{"compound": "Tm6MgS8", "space_group": "Fm-3m", "method": "r2SCAN meta-GGA", "shear modulus [GPa]": 59, "Young's modulus [GPa]": 147}
{"compound": "Sb3Sr on amorphous HfSiO4", "method": "r2SCAN meta-GGA", "remark": "a learned potential made the glass; this method failed a lab check: effective work function on HfO₂", "effective work function [eV]": 3.845}